Computed values

InHg2CsCl4 (#1) / r2SCAN+rVV10 / electron mass (at 6° from a): 0.82 m_e / electron mass (at 19° from [011]): 1.3 m_e / electron mass (at 11° from [01−1]): 2.4 m_e
NpScBr6 (#12) / r2SCAN+rVV10 / electron mass (at 2° from [101]): 0.61 m_e / electron mass (along b): 1.9 m_e / electron mass (along [10−1]): 7.2 m_e
CuHoBaTe3 (#63) / r2SCAN+rVV10 / electron mass (along a): 0.27 m_e / electron mass (along b): 0.77 m_e / electron mass (along c): 0.80 m_e
Zn(NO3)2·2H2O (#14) / r2SCAN+rVV10 / electron mass (at 2° from the normal to the bc plane): 3.1 m_e / electron mass (at 2° from c): 9.4 m_e / electron mass (along b): 11 m_e
C14H12F2N4S2 (#2) / r2SCAN+rVV10 / electron mass (at 21° from [1−1−1]): 2.7 m_e / electron mass (at 26° from the normal to the bc plane): 3.8 m_e / electron mass (at 8° from [01−1]): 35 m_e
PtAg5Cl12 (#2) / r2SCAN+rVV10 / electron mass (at 2° from [110]): 2.4 m_e / electron mass (at 11° from [1−11]): 8.4 m_e / electron mass (at 26° from [1−10]): 34 m_e
Na3AgNp2Te6 (C2/m) / r2SCAN+rVV10 / electron mass (along a): 12 m_e / electron mass (along b): 21 m_e
AmAsO4 (#88) / DFT (r2SCAN) / electron mass (in the ab plane): 10 m_e / electron mass (along c): 36 m_e
Pt(NH3)2(OH)Cl·H2O (#14) / r2SCAN+rVV10 / electron mass (along a): 1.8 m_e / electron mass (along b): 4.4 m_e
PdCd2Rb2Cl8 (#12) / r2SCAN+rVV10 / electron mass (along b): 1.1 m_e
PuRbO3Cl (#11) / DFT (r2SCAN) / electron mass (along b): 4.2 m_e
AlHS (#58) / r2SCAN+rVV10 / electron mass (along c): 0.31 m_e / electron mass (along a): 0.69 m_e / electron mass (along b): 0.85 m_e
Cd3TeSe2 (#43) / r2SCAN+rVV10 / electron mass (along c): 0.099 m_e / electron mass (along a): 0.10 m_e / electron mass (along b): 0.10 m_e
Fe15O16 (#12) / r2SCAN+U / electron mass (along b): 7.2 m_e / electron mass (at 5° from a): 10 m_e / electron mass (at 5° from the normal to the ab plane): 16 m_e
Sr2(PO4)Cl (Pbcm) / DFT (r2SCAN) / electron mass (along a): 0.47 m_e / electron mass (along b): 0.50 m_e / electron mass (along c): 0.56 m_e
TlFePuO6 (P-31c) / DFT (r2SCAN) / electron mass (in the ab plane): 4.6 m_e / electron mass (along c): 12 m_e
Pa2O2Se2S (#166) / r2SCAN+rVV10 / electron mass (in the ab plane): 2.3 m_e / electron mass (along c): 0.54 m_e
TmKSe2 (#166) / r2SCAN+rVV10 / electron mass (in the ab plane): 0.44 m_e / electron mass (along c): 0.70 m_e
La2ZrN2Te2 (I4/mmm) / DFT (r2SCAN) / electron mass (in the ab plane): 0.24 m_e
MgSrLi2Cl6 (#146) / DFT (r2SCAN) / electron mass (in the ab plane): 0.43 m_e / electron mass (along c): 0.45 m_e
RaNb2O6 (P21/c) / DFT (r2SCAN) / electron mass (at 4° from the normal to the bc plane): 1.0 m_e / electron mass (at 4° from c): 3.1 m_e / electron mass (along b): 3.4 m_e
PuFePbO6 (#163) / r2SCAN+U / electron mass (in the ab plane): 12 m_e / electron mass (along c): 4.5 m_e
GaPbIO6 (#149) / DFT (r2SCAN) / electron mass (in the ab plane): 0.57 m_e / electron mass (along c): 0.52 m_e
Ta4PbO11 (#155) / DFT (r2SCAN) / electron mass (in the ab plane): 2.0 m_e / electron mass (along c): 2.7 m_e
PrSr2SbO6 (#14) / DFT (r2SCAN) / electron mass (at 4° from the normal to the ab plane): 0.54 m_e / electron mass (along b): 0.60 m_e / electron mass (at 4° from a): 0.68 m_e
HfAgTlS3 (#11) / DFT (r2SCAN) / electron mass (along b): 0.57 m_e / electron mass (at 4° from the normal to the bc plane): 1.2 m_e / electron mass (at 4° from c): 4.2 m_e
BiAgTe2 (#62) / r2SCAN+rVV10 / electron mass (along b): 0.088 m_e / electron mass (along a): 0.12 m_e / electron mass (along c): 0.73 m_e
MgTi2P3O12 (#167) / r2SCAN+U / electron mass (in the ab plane): 47 m_e / electron mass (along c): 6.5 m_e
Ga4SiO8 (C2/m) / DFT (r2SCAN) / electron mass (along b): 0.30 m_e / electron mass (at 17° from c): 0.31 m_e / electron mass (at 17° from the normal to the bc plane): 0.37 m_e
KPtIO6 (P312) / DFT (r2SCAN) / electron mass (in the ab plane): 1.8 m_e
MoKH2Cl8 (#2) / r2SCAN+U+rVV10 / electron mass (at 3° from a): 1.7 m_e / electron mass (at 7° from b): 5.2 m_e / electron mass (at 6° from the normal to the ab plane): 17 m_e
TaAc2KO6 (#12) / DFT (r2SCAN) / electron mass (along b): 0.90 m_e / electron mass (at 19° from a): 3.0 m_e / electron mass (at 19° from the normal to the ab plane): 9.1 m_e